Task: estimate the r²SCAN result for monoclinic Cd2Si2As3P (C2).
Answer: unit cell volume (16 atoms) 371.5 Å³ and volume per atom 23.22 Å³

Task: estimate the LDA result for tetragonal Ni12AlSi3 (P4/mmm).
Answer: unit cell volume (16 atoms) 163.6 Å³